Simulation summary

KBiP2S6 (P2_1, monoclinic) / DFT (r2SCAN) / average on-site IFC (K): 23 N/m / average on-site IFC (Bi): 81 N/m / average on-site IFC (P): 376 N/m / average on-site IFC (S): 143 N/m
zinc nitride fluoride (Pna2_1, orthorhombic) / DFT (r2SCAN) / average on-site IFC (Zn): 202 N/m / average on-site IFC (N): 325 N/m / average on-site IFC (F): 65 N/m
Cu2HgSiTe3S (Cm, monoclinic) / r2SCAN+rVV10 / average on-site IFC (Cu): 65 N/m / average on-site IFC (Hg): 65 N/m / average on-site IFC (Si): 194 N/m / average on-site IFC (Te): 132 N/m / average on-site IFC (S): 142 N/m
MgGaF5 (C222_1, orthorhombic) / DFT (r2SCAN) / average on-site IFC (Mg): 182 N/m / average on-site IFC (Ga): 373 N/m / average on-site IFC (F): 146 N/m
NaLi2LaP2 (P-3m1) / DFT (r2SCAN) / average on-site IFC (Na): 49 N/m / average on-site IFC (Li): 48 N/m / average on-site IFC (La): 104 N/m / average on-site IFC (P): 89 N/m
RbCaAs (P4/nmm, tetragonal) / r2SCAN+rVV10 / average on-site IFC (Rb): 21 N/m / average on-site IFC (Ca): 85 N/m / average on-site IFC (As): 73 N/m
BiCdO3 (R3) / DFT (r2SCAN) / average on-site IFC (Bi): 295 N/m / average on-site IFC (Cd): 119 N/m / average on-site IFC (O): 135 N/m
Ni4TiGeO8 (F-43m, cubic) / r2SCAN+U / average on-site IFC (Ni): 214 N/m / average on-site IFC (Ti): 506 N/m / average on-site IFC (Ge): 495 N/m / average on-site IFC (O): 226 N/m
3R-copper(I) chromite / r2SCAN+U / average on-site IFC (Cu): 170 N/m / average on-site IFC (Cr): 367 N/m / average on-site IFC (O): 266 N/m
Al2Se3 (P3m1) / r2SCAN+rVV10 / average on-site IFC (Al): 146 N/m / average on-site IFC (Se): 134 N/m
CdBe4Te5 (I-4m2, tetragonal) / r2SCAN+rVV10 / average on-site IFC (Cd): 95 N/m / average on-site IFC (Be): 99 N/m / average on-site IFC (Te): 135 N/m
Ba2MgSbAs (Cmc21) / r2SCAN+rVV10 / average on-site IFC (Ba): 62 N/m / average on-site IFC (Mg): 66 N/m / average on-site IFC (Sb): 81 N/m / average on-site IFC (As): 70 N/m
YbZn2P2 (P-3m1, trigonal) / DFT (r2SCAN) / average on-site IFC (Yb): 89 N/m / average on-site IFC (Zn): 84 N/m / average on-site IFC (P): 141 N/m
potassium tetrafluoropalladate(II) (C2/m, monoclinic) / DFT (r2SCAN) / average on-site IFC (K): 47 N/m / average on-site IFC (Pd): 394 N/m / average on-site IFC (F): 110 N/m
C2H3N3S (P21/c) / r2SCAN+rVV10 / average on-site IFC (C): 730 N/m / average on-site IFC (H): 238 N/m / average on-site IFC (N): 656 N/m / average on-site IFC (S): 302 N/m
Pb2HgO2Cl2 (C2/m, monoclinic) / r2SCAN+rVV10 / average on-site IFC (Pb): 94 N/m / average on-site IFC (Hg): 213 N/m / average on-site IFC (O): 153 N/m / average on-site IFC (Cl): 31 N/m
AlCr3VS8 (R3m, rhombohedral) / DFT (r2SCAN) / average on-site IFC (Al): 187 N/m / average on-site IFC (Cr): 186 N/m / average on-site IFC (V): 181 N/m / average on-site IFC (S): 155 N/m
stannite AZTS / DFT (r2SCAN) / average on-site IFC (Ag): 46 N/m / average on-site IFC (Zn): 97 N/m / average on-site IFC (Sn): 214 N/m / average on-site IFC (S): 130 N/m
Nd2Mo2O7 (I41/a) / r2SCAN+U / average on-site IFC (Nd): 200 N/m / average on-site IFC (Mo): 389 N/m / average on-site IFC (O): 183 N/m
stannite copper zinc tin sulfide / DFT (r2SCAN) / average on-site IFC (Cu): 62 N/m / average on-site IFC (Zn): 101 N/m / average on-site IFC (Sn): 206 N/m / average on-site IFC (S): 147 N/m
sphalerite-type cadmium(II) selenide / r2SCAN+rVV10 / average on-site IFC (Cd): 89 N/m / average on-site IFC (Se): 118 N/m
rubidium bisulfate (P2_1/c, monoclinic) / DFT (r2SCAN) / average on-site IFC (Rb): 32 N/m / average on-site IFC (H): 209 N/m / average on-site IFC (S): 1266 N/m / average on-site IFC (O): 396 N/m
Sr5CaO6 (C2/m) / DFT (r2SCAN) / average on-site IFC (Sr): 129 N/m / average on-site IFC (Ca): 111 N/m / average on-site IFC (O): 94 N/m
GaAlTeO6 (P4_2nm, tetragonal) / DFT (r2SCAN) / average on-site IFC (Ga): 289 N/m / average on-site IFC (Al): 292 N/m / average on-site IFC (Te): 770 N/m / average on-site IFC (O): 282 N/m
Ta3SiC (Cmcm, orthorhombic) / DFT (r2SCAN) / average on-site IFC (Ta): 267 N/m / average on-site IFC (Si): 234 N/m / average on-site IFC (C): 272 N/m
CaTi2SnO6 (Amm2, orthorhombic) / DFT (r2SCAN) / average on-site IFC (Ca): 103 N/m / average on-site IFC (Ti): 436 N/m / average on-site IFC (Sn): 163 N/m / average on-site IFC (O): 196 N/m
AgIn5O8 (F-43m, cubic) / DFT (r2SCAN) / average on-site IFC (Ag): 72 N/m / average on-site IFC (In): 247 N/m / average on-site IFC (O): 170 N/m
Na2Mg2P3O9N (P2_13, cubic) / DFT (r2SCAN) / average on-site IFC (Na): 42 N/m / average on-site IFC (Mg): 181 N/m / average on-site IFC (P): 1002 N/m / average on-site IFC (O): 363 N/m / average on-site IFC (N): 433 N/m
copper(II) fluorosulfate (P-1, triclinic) / r2SCAN+rVV10 / average on-site IFC (Cu): 194 N/m / average on-site IFC (S): 1276 N/m / average on-site IFC (O): 405 N/m / average on-site IFC (F): 225 N/m
BiMnSe2I (C2/m) / r2SCAN+rVV10 / average on-site IFC (Bi): 97 N/m / average on-site IFC (Mn): 57 N/m / average on-site IFC (Se): 94 N/m / average on-site IFC (I): 55 N/m
Cu2InAlSe3S (P1, triclinic) / DFT (r2SCAN) / average on-site IFC (Cu): 58 N/m / average on-site IFC (In): 143 N/m / average on-site IFC (Al): 169 N/m / average on-site IFC (Se): 140 N/m / average on-site IFC (S): 152 N/m
Zr3Cu4Ge2 (P-62m, hexagonal) / DFT (r2SCAN) / average on-site IFC (Zr): 157 N/m / average on-site IFC (Cu): 106 N/m / average on-site IFC (Ge): 178 N/m